Computed values

| Formula | Symmetry | System | Method | Remark | Result |
|---|---|---|---|---|---|
| BaCa3S4 | Cmmm | +3% shear strain between [001] and [100] | r2SCAN | - | elastic strain energy 3.564 meV/atom; shear stress τ 1.488 GPa |
| LuSb2O4Cl | P4/mmm | +2.4% isotropic strain within the (100) plane | PBEsol | - | elastic strain energy 6.612 meV/atom; average of the two in-plane principal stresses (tension taken as positive) 2.852 GPa |
| Cd5S3Te2 | Imm2 | +1.5% biaxial strain in the (010) plane | Stillinger-Weber (force field) | - | elastic strain energy 3.884 meV/atom; average of the two in-plane principal stresses (tension taken as positive) 1.456 GPa |
| In6AlSb7 | R3m | uniaxially strained by -2% along [0001] | PBEsol+D3 | - | elastic strain energy 2.982 meV/atom; uniaxial tensile stress (negative in compression) -1.426 GPa |
| CB4Cl6O | R3m | +4.5% shear deformation between [11-20] and [0001] | r2SCAN+D3(BJ) | - | elastic strain energy 0.522 meV/atom; shear stress τ 0.173 GPa |
| NaBO2 | Cmc2_1 | +3% strain along the [010] axis, no transverse cell relaxation | LDA | doubtful: it relaxed to a cell whose proportions differ from the given one's by over 8% | elastic strain energy 5.268 meV/atom; uniaxial tensile stress (negative in compression) 4.592 GPa |
| stannite Cu2ZnGeSe4 | I-42m | +1.5% isotropic strain within the (110) plane | PBEsol | - | elastic strain energy 3.514 meV/atom; average of the two in-plane principal stresses (tension taken as positive) 1.754 GPa |
| YScGe2O7 | C2 | -1.6% isotropic strain within the (001) plane | r2SCAN | - | elastic strain energy 4.241 meV/atom; average of the two in-plane principal stresses (tension taken as positive) -3.276 GPa |
| rock-salt LaO | Fm-3m | -3% isotropic strain within the (001) plane | CHGNet 0.3.0 (machine-learned potential) | - | elastic strain energy 6.873 meV/atom; average of the two in-plane principal stresses (tension taken as positive) -2.103 GPa |
| AgCNS | R3m | uniaxially strained by +0.5% along [1-100] | r2SCAN | - | elastic strain energy 0.014 meV/atom; uniaxial tensile stress (negative in compression) 0.039 GPa |
| LiAgGa2S4 | I-42m | +2.4% biaxial strain in the (001) plane, other dimensions held | r2SCAN | - | elastic strain energy 9.784 meV/atom; average of the two in-plane principal stresses (tension taken as positive) 3.000 GPa |
| V2W2Mo3 | C2/m | -2.25% biaxial strain in the (001) plane | r2SCAN | - | elastic strain energy 22.85 meV/atom; average of the two in-plane principal stresses (tension taken as positive) -10.99 GPa |
| zinc-blende CdS | F-43m | uniaxially strained by +1% along [110] | Stillinger-Weber (force field) | - | elastic strain energy 0.800 meV/atom; uniaxial tensile stress (negative in compression) 1.028 GPa |
| Co2ZrSi2 | I4/mmm | -3% strain along the [100] axis, no transverse cell relaxation | PET-OMat-S (machine-learned potential) | - | elastic strain energy 11.27 meV/atom; uniaxial tensile stress (negative in compression) -8.963 GPa |
| 2H-SrNiO3 | - | +2.4% biaxial strain in (11-20), no Poisson relaxation | r2SCAN | - | elastic strain energy 11.24 meV/atom; average of the two in-plane principal stresses (tension taken as positive) 5.974 GPa |
| NiGe2 | Cmce | -1% isotropic strain within the (010) plane | MACE-MPA-0 (machine-learned potential) | - | elastic strain energy 1.849 meV/atom; average of the two in-plane principal stresses (tension taken as positive) -1.958 GPa |
| Pb3CdSnS5 | R3m | uniaxially strained by -0.5% along [0001] | PBEsol | - | elastic strain energy 0.106 meV/atom; uniaxial tensile stress (negative in compression) -0.281 GPa |
| Ba4BiAsO8 | Cmmm | uniaxially strained by -0.75% along [100] | r2SCAN | - | elastic strain energy 0.394 meV/atom; uniaxial tensile stress (negative in compression) -1.012 GPa |
| monoclinic Cu2GeS3 | - | +1.5% biaxial strain in (001), no Poisson relaxation | r2SCAN+D3(BJ)-ATM | - | elastic strain energy 5.105 meV/atom; average of the two in-plane principal stresses (tension taken as positive) 2.916 GPa |
| ordered GaTe0.5Se0.5 | P6_3mc | +0.8% isotropic strain within the (0001) plane | PET-OMat-S+D3(BJ) (machine-learned potential) | - | elastic strain energy 0.973 meV/atom; average of the two in-plane principal stresses (tension taken as positive) 0.710 GPa |
| Ge3O4 | Pbam | +1.12% shear strain between [100] and [010] | r2SCAN | - | elastic strain energy 0.383 meV/atom; shear stress τ 0.615 GPa |
| Cd3ZnS2Te2 | R3m | -0.5% biaxial strain in the (0001) plane | Stillinger-Weber (force field) | - | elastic strain energy 0.449 meV/atom; average of the two in-plane principal stresses (tension taken as positive) -0.517 GPa |
| Cu3AgCl4 | I-42m | +1.6% isotropic strain within the (001) plane | LDA | - | elastic strain energy 0.742 meV/atom; average of the two in-plane principal stresses (tension taken as positive) 0.387 GPa |
| GaBNP | P3m1 | -4.5% isotropic strain within the (10-10) plane | rev-vdW-DF2 | - | elastic strain energy 68.29 meV/atom; average of the two in-plane principal stresses (tension taken as positive) -21.73 GPa |